First-principles data

[r²SCAN with HSE06 band edges] cerussite (PbCO3) (Pnma), S on O's site, site 4c at 0.1 0.25 0.59, in the growth that favours it most (remark: further charges may be stable): formation energy E_f of the defect with charge +1 for a Fermi level at the top of the valence band = -0.38 eV, formation energy E_f of the defect with charge 0 for a Fermi level at the top of the valence band = 0.82 eV
[r²SCAN] YPd7Ge2 (I4/mmm): average Bader volume of Y = 13.2 Å^3, average Bader volume of Pd = 18.3 Å^3, average Bader volume of Ge = 13.0 Å^3
[r²SCAN] Pd3Sr2As3 (Immm): Im ε_inter at ħω = 0.5 eV = 35, Im ε_inter at ħω = 0.75 eV = 28, Im ε_inter at ħω = 1 eV = 17, Im ε_inter at ħω = 1.25 eV = 15, Im ε_inter at ħω = 1.5 eV = 14, Im ε_inter at ħω = 2 eV = 12
[r²SCAN] Pt2Ca2Sr (Cmc21): reflectance at a wavelength of 450 nm = 34 %, reflectance at a wavelength of 550 nm = 41 %, reflectance at a wavelength of 633 nm = 48 %, reflectance at a wavelength of 650 nm = 48 %
[r²SCAN] Au3SnSb2 (I4/mmm): unscreened Drude plasma energy = 7.89 eV, lowest bare plasma energy over all polarisations = 3.81 eV, lowest plasmon excitation energy = 9.87 eV, plasmonic quality factor −ε_1/ε_2 at 633 nm = 1.3, percentage of solar radiation absorbed by an opaque slab = 17 %, fraction of daylight transmitted by a 10-nm-thick film = 15 %
[HSE06] Cs2CeI6 (Fm-3m): calculated direct band gap = 1.84 eV, calculated electronic band gap E_g with SOC included = 1.52 eV, calculated direct band gap with SOC = 1.70 eV
[r²SCAN+U] Cs2KMn3F12 (C2/c): electron effective mass in a direction tilted 3 degrees from the a axis = 9.9 m₀, effective electron mass in the b direction = 16 m₀
[r²SCAN] Ga2ZnY (1 1 0) (Cmcm): specific surface energy = 1.21 J/m2